Q: What does DFT-r2SCAN give for Ag3O4 (P21/c)?
A: The conventional cell volume (14 atoms) is 182.8 Å³.

Q: What does DFT-HSE06 give for PbBeZn<sub>2</sub>S<sub>4</sub> (P3m1, #156)?
A: The conventional cell volume is 169.9 Å³ and the number of atoms in the cell is 8.

Q: What does optB88-vdW give for NaAgAsCl<sub>6</sub> (C2, #5)?
A: The conventional cell volume is 456.7 Å³ and the number of atoms in the cell is 18.

Q: What does DFT (LDA) give for CaCuGe (P-6m2, #187)?
A: The conventional cell volume (Z = 1) is 54.56 Å³.

Q: What does DFT-HSE06 give for Ca4Zn (I4/m)?
A: The conventional cell volume is 364.7 Å³ and the number of formula units Z is 2.

Task: estimate the SCAN+rVV10 result for Ba<sub>2</sub>LaSbO<sub>6</sub> (Fm-3m, #225).
Answer: conventional cell volume (Z = 4) 642.9 Å³

Task: estimate the r2SCAN+U+rVV10 result for KSrCu2Cl6 (P-1).
Answer: conventional cell volume (10 atoms) 289.7 Å³ and volume per atom 28.97 Å³

Q: What does MACE-MPA-0 (machine-learned potential) give for chalcopyrite ZnSnN<sub>2</sub>?
A: The conventional cell volume is 223.6 Å³ and the number of atoms in the cell is 16.

Task: estimate the DFT-r2SCAN result for HoAgSe2 (P3m1).
Answer: conventional cell volume (Z = 1) 104.4 Å³ and volume per atom 26.09 Å³

Q: What does r2SCAN+rVV10 give for BaCaMgSb2 (Cmc21, #36)?
A: The conventional cell volume (20 atoms) is 661.0 Å³ and the volume per atom is 33.05 Å³.

Q: What does MACE-MPA-0 (machine-learned potential) give for rock-salt ZrN?
A: The conventional cell volume is 97.95 Å³ and the number of atoms in the cell is 8.

Q: What does DFT-r2SCAN give for ZnGeI<sub>2</sub>Br<sub>4</sub> (C2/c, #15)?
A: The conventional cell volume (Z = 4) is 1340 Å³.

Task: estimate the DFT-r2SCAN result for BaZrAs<sub>2</sub>O<sub>8</sub> (P-3, #147).
Answer: conventional cell volume (Z = 1) 188.1 Å³

Q: What does DFT-r2SCAN give for Fr<sub>2</sub>MnI<sub>4</sub>Cl<sub>2</sub> (I4/mmm, #139)?
A: The conventional cell volume (Z = 2) is 728.8 Å³ and the volume per atom is 40.49 Å³.

Q: What does DFT-r2SCAN give for Ta3W4Mo (Pmm2)?
A: The conventional cell volume (Z = 1) is 134.9 Å³ and the volume per atom is 16.86 Å³.

Task: estimate the HSEsol result for CsLu<sub>3</sub>O<sub>4</sub>F<sub>2</sub> (P-3m1, #164).
Answer: conventional cell volume (10 atoms) 150.7 Å³